DFT results

When a neutral S vacancy defect (v<sub>S</sub>) (6-fold site) in Mg<sub>6</sub>CrS<sub>8</sub> (magnesium chromium sulfide) [No. 225] (30-atom host supercell) is calculated with r2SCAN meta-GGA, the mean outward shift of the defect site's first shell of neighbours is 0.168 Å and the largest shift of a host atom is 0.177 Å.

We ran r2SCAN meta-GGA on MgNpRuO6 [P-1] and found that its theoretical band gap is 0.3 eV.

We ran r2SCAN meta-GGA on HfMo<sub>2</sub>C<sub>3</sub> (hafnium molybdenum carbide) [No. 164] and found that its energy of formation is -0.3 eV/atom.

We ran DFT-LDA on intermetallic AgCu<sub>8</sub> [No. 139] (remark: doubtful: it includes the strain energy of another functional's geometry) and found that its energy of formation is 0.1 eV/atom.

We ran r2SCAN+rVV10 on rhombohedral InSe(0001) with a tetragonal MgF<sub>2</sub>(101) overlayer and found that its work of separation is 0.23 J/m², its shortest distance across is 2.99 Å and its interface dipole is 0.32 eV.

When F19 O5 V6 [No. 8] is calculated with r2SCAN+U+rVV10, the shear modulus is 25.2 GPa, the Young's modulus is 59.1 GPa, the Poisson ratio is 0.17, the density is 3.48 g/cm³, the hydrostatic bulk modulus is 25.7 GPa and the universal anisotropy index is 1.2.

When Cl6 In1 Na2 Sb1 [No. 146] is calculated with r2SCAN+rVV10, the energy of formation is -1.5 eV/atom.

When HfZrTa<sub>2</sub>Se<sub>8</sub> (hafnium zirconium tantalum selenide) [No. 12] is calculated with HSE06+D3(BJ) (remark: doubtful: it includes the strain energy of another functional's geometry), the energy of formation is -1.2 eV/atom.